Computed values

LiGaSi2N4 in Pc; r²SCAN, averaged at 300 K; direction-averaged hole mass 2.10 m0
CsRbLi2Cl4 in P4mm; DFT-HSE06; computed minimum direct band gap 6.75 eV
YC6 in Pm-3m; TPSS; wavenumber of the lowest-lying optical phonon at the Brillouin zone centre (negative if imaginary) -643.9 1/cm
Pb2GaSbO6 in P4/mmm; HSE06@PBE; computed lowest direct band-gap energy E_dir 1.923 eV
BSeF in Amm2, gap: HSE06, wavelength: 589, thickness: 500; an independent-particle absorption spectrum (PBE, shifted to HSE06's gap); computed offset of the absorption edge above Eg 0.17 eV; polarization anisotropy of the absorption onset 2.22 eV; optical absorption coefficient α at 589 nm 0.00 per μm; maximum theoretical power conversion efficiency (PCE) of a solar absorber layer 500 nm thick 0.5 %
NaHfSe2 in P-3m1, wavelength: 633, thickness: 10; r²SCAN, from the optical spectrum; plasma frequency ωp of the free electrons 4.06 eV
VFe6Co5 in Cmmm, +4.5% shear strain between [100] and [010]; DFT-PBE (remark: doubtful); net spin moment 1.9 μ_B/atom
tetragonal strontium magnesium molybdate; an independent-particle absorption spectrum (r²SCAN, shifted to HSE06's gap); 589 nm birefringence 0.002; index of refraction at 589 nm 2.25; computed offset of the absorption edge above Eg 0.25 eV
La2CBr in P63/mmc; DFT-r2SCAN; average volume per atom 25 Å^3/atom
Pt5P2 in C2/c, without spin polarization; DFT-PBE; volumetric mass density 15.21 g/cm^3; E_coh per atom 5.21 eV atom⁻¹; DOS at the Fermi level 0.38 per eV per atom
InGa2As3 in C2221; DFT-HSE06; computed bandgap 1.0 eV
Ba2CdBi2 in Ibam; r²SCAN+rVV10; shear modulus G 15 GPa; Young's modulus 40 GPa